Calculated properties

r²SCAN predicts that TaPd4Zn5 (space group P4/mmm) has an ε″ (interband, 3 eV) of 9.1 and an ε″ (interband, 5 eV) of 8.0.

r²SCAN predicts that Hf2AuAl3 (space group Fmmm) has an ε″ (interband, 0.5 eV) of 59, an ε″ (interband, 0.75 eV) of 48, an ε″ (interband, 1 eV) of 39, an ε″ (interband, 1.25 eV) of 27, an ε″ (interband, 1.5 eV) of 24 and an ε″ (interband, 2 eV) of 21.

r²SCAN gives AuCu3-type LaPb3 an ε″ (interband, 3 eV) of 11 and an ε″ (interband, 5 eV) of 5.9.

r²SCAN predicts that Ta6MnSn2 (space group P-62m) has an ε″ (interband, 0.5 eV) of 66, an ε″ (interband, 0.75 eV) of 46, an ε″ (interband, 1 eV) of 37, an ε″ (interband, 1.25 eV) of 30, an ε″ (interband, 1.5 eV) of 31 and an ε″ (interband, 2 eV) of 24.

r²SCAN+rVV10 gives Sc4MgSb5 (space group Immm) an ε″ (interband, 0.5 eV) of 29, an ε″ (interband, 0.75 eV) of 15, an ε″ (interband, 1 eV) of 12, an ε″ (interband, 1.25 eV) of 15, an ε″ (interband, 1.5 eV) of 17 and an ε″ (interband, 2 eV) of 15.

r²SCAN+rVV10 predicts that SrZn2Sb2 (space group P-3m1) has an ε″ (interband, 0.5 eV) of 0.68, an ε″ (interband, 0.75 eV) of 0.63, an ε″ (interband, 1 eV) of 0.65, an ε″ (interband, 1.25 eV) of 1.8, an ε″ (interband, 1.5 eV) of 3.2 and an ε″ (interband, 2 eV) of 7.6.

r²SCAN gives VWMoRu (space group F-43m) an ε″ (interband, 3 eV) of 31 and an ε″ (interband, 5 eV) of 17.

r²SCAN gives ScAu6Zn6 (space group Immm) an ε″ (interband, 0.5 eV) of 145, an ε″ (interband, 0.75 eV) of 91, an ε″ (interband, 1 eV) of 50, an ε″ (interband, 1.25 eV) of 34, an ε″ (interband, 1.5 eV) of 22 and an ε″ (interband, 2 eV) of 19.

r²SCAN predicts that Zr4MnIr3 (space group I4/mmm) has an ε″ (interband, 0.5 eV) of 99, an ε″ (interband, 0.75 eV) of 65, an ε″ (interband, 1 eV) of 42, an ε″ (interband, 1.25 eV) of 29, an ε″ (interband, 1.5 eV) of 26 and an ε″ (interband, 2 eV) of 19.

r²SCAN gives Y2Ir4CuGe3 (space group P-4m2) an ε″ (interband, 0.5 eV) of 42, an ε″ (interband, 0.75 eV) of 40, an ε″ (interband, 1 eV) of 31, an ε″ (interband, 1.25 eV) of 20, an ε″ (interband, 1.5 eV) of 26 and an ε″ (interband, 2 eV) of 22.

r²SCAN gives HoMg (space group Pm-3m) an ε″ (interband, 3 eV) of 10 and an ε″ (interband, 5 eV) of 4.2.

r²SCAN predicts that Ca5LaS6 (space group C2/m) has an ε″ (interband, 3 eV) of 0.11 and an ε″ (interband, 5 eV) of 4.2.

r²SCAN predicts that Th3AuC (space group Cmcm) has an ε″ (interband, 3 eV) of 11 and an ε″ (interband, 5 eV) of 5.7.

r²SCAN predicts that AgAuTa2S4 (space group P-3m1) has an ε″ (interband, 0.5 eV) of 0.00, an ε″ (interband, 0.75 eV) of 2.2, an ε″ (interband, 1 eV) of 9.6, an ε″ (interband, 1.25 eV) of 11, an ε″ (interband, 1.5 eV) of 11 and an ε″ (interband, 2 eV) of 13.

r²SCAN predicts that Mg3TaPt12 (space group P4/mmm) has an ε″ (interband, 3 eV) of 15 and an ε″ (interband, 5 eV) of 6.4.

r²SCAN gives Mg2IrAu (space group P4/mmm) an ε″ (interband, 0.5 eV) of 33, an ε″ (interband, 0.75 eV) of 29, an ε″ (interband, 1 eV) of 42, an ε″ (interband, 1.25 eV) of 40, an ε″ (interband, 1.5 eV) of 29 and an ε″ (interband, 2 eV) of 19.